baddeleyite-type lutetium oxyfluoride by r²SCAN+D4 => unit-cell volume (Z = 4) 158.8 Å³, volume per atom 13.23 Å³
Fe4CoAl5 [P4/mmm, #123] by MACE-MPA-0 (machine-learned potential) => unit cell volume 116.1 Å³, number of formula units Z 1
Ga2Al2NAs3 [Cm, #8] by DFT (PBE) => cell volume V (16 atoms) 322.5 Å³
NaSbCl2F4 [P42/m, #84] by r2SCAN meta-GGA => cell volume 320.5 Å³, number of formula units Z 2
BaSrZrPbO6 [Pmmm, #47] by MACE-MPA-0 (machine-learned potential) => unit cell volume (10 atoms) 155.8 Å³, volume per atom 15.58 Å³
WTiO4 [Cmmm, #65] by PET-OMAD-S (machine-learned potential) => unit cell volume (Z = 2) 128.9 Å³
AgAlGe [F-43m, #216] by DFT (PBEsol) => conventional cell volume 229.4 Å³, number of formula units Z 4, volume per atom 19.12 Å³
Si5C3 [P-4m2, #115] by r2SCAN meta-GGA => volume of the conventional unit cell 106.8 Å³, number of formula units Z 1